Computed values

When intermetallic CaAg9Bi2 (space group R-3m) is calculated with DFT-r2SCAN, the energy above the hull (EAH) is 110 meV atom⁻¹, the cohesive energy of the solid is 2.76 eV per atom, the electronic DOS g(EF) is 0.32 per eV per atom, the band-structure Sommerfeld coefficient γ_band is 9.1 mJ/(mol K²), the mass density is 9.36 g/cm³ and the ΔHf (incl. SOC) is -0.046 eV per atom.

We ran DFT-r2SCAN on intermetallic Rb2Au2Sn (space group C2/c) and found that its energy above the hull (EAH) is 76 meV atom⁻¹, its cohesive energy of the solid is 2.65 eV per atom, its electronic DOS g(EF) is 0.22 per eV per atom, its band-structure Sommerfeld coefficient γ_band is 2.55 mJ/(mol K²), its mass density is 7.11 g/cm³ and its ΔHf (incl. SOC) is -0.312 eV per atom.